formula; symmetry; method; states at the Fermi level [per eV per atom]
Mn2Pt6B; Fm-3m; DFT (r2SCAN); 0.41
Au₆ZnIn; Fmmm, no. 69; DFT (r2SCAN); 0.33
Mg₅Ga₂; Ibam, no. 72; DFT (r2SCAN); 0.35
YCu₄Ge₂; Cmmm, no. 65; DFT (r2SCAN); 0.27
Nb₃PdAu; I4mm, no. 107; DFT (r2SCAN); 0.52
Y₇Pd₂Pt₂; Imm2, no. 44; DFT (r2SCAN); 0.92
ordered Hf₀.₅Ti₁.₅Zn; P4/mmm, no. 123; DFT (r2SCAN); 0.82
Mg8In2Sn; C2/m; DFT (r2SCAN); 0.38
HfPd2Cu; Pmmn; DFT (r2SCAN); 0.39
LaMgNi₂; P6₃/mmc, no. 194; DFT (r2SCAN); 0.55
MnZn; P4/nmm, no. 129; DFT (r2SCAN); 0.40
La₃Ta₂P₂N₄; I4/mmm, no. 139; DFT (r2SCAN); 0.15
CuAg₈; Immm, no. 71; DFT (r2SCAN); 0.26
Ti₆Co₇Ga₁₆; I4/mmm, no. 139; DFT (r2SCAN); 0.50
La₄Pd₂Cu₅; P2/m, no. 10; DFT (r2SCAN); 0.63
Y₂Rh₅As₂; P4/mmm, no. 123; DFT (r2SCAN); 0.46
ScRh₅Ga₄; P4/mmm, no. 123; DFT (r2SCAN); 0.36
SrZn₂Al; Cmcm, no. 63; DFT (r2SCAN); 0.35
ordered Ba₂Sn₀.₅Ge₀.₅; C2/c, no. 15; DFT (r2SCAN); 0.35
ScPtCu₂; Pmmn, no. 59; DFT (r2SCAN); 0.40
CsKCd₂BiSb; P3m1, no. 156; r2SCAN+rVV10; 0.011
MgPd6Sb2; P-62m; DFT (r2SCAN); 0.35
SrCu₄BiP₂; P4/mmm, no. 123; DFT (r2SCAN); 0.30
Yb₅Si₄; Pnma, no. 62; DFT (r2SCAN); 2.20